Compound	Space group	Theory	Unit cell volume [Å³]	Number of formula units Z	Volume per atom [Å³]
Mg2AlF7	C2/m	r2SCAN meta-GGA	243.0	2	12.15